Computed values

Ba3NiO4 [R3c, rhombohedral] by DFT-r2SCAN => lowest optical phonon frequency ω_opt(Γ) 59 cm-1
NaHg8 [P6/mmm, hexagonal] by DFT-r2SCAN => lowest optical phonon frequency ω_opt(Γ) -9 cm-1, ω_max(Γ) without LO-TO splitting 98 cm-1
YRh6P4 [P-6, hexagonal] by DFT-r2SCAN => lowest optical phonon frequency ω_opt(Γ) 84 cm-1, ω_max(Γ) without LO-TO splitting 436 cm-1
Sc3VO6 [R-3, rhombohedral] by r2SCAN+U => lowest optical phonon frequency ω_opt(Γ) 150 cm-1